trigonal strontium silver zinc antimonide Sr3Ag2Zn2Sb4 (P-3m1, #164) by DFT-PBEsol → elastic constant C33 58.26 GPa, elastic constant C44 17.01 GPa, Poisson's ratio (Hill average) 0.296, longitudinal speed of sound in a polycrystal 3.590 km/s, transverse speed of sound in a polycrystal 1.934 km/s, elastic Debye temperature 213.7 K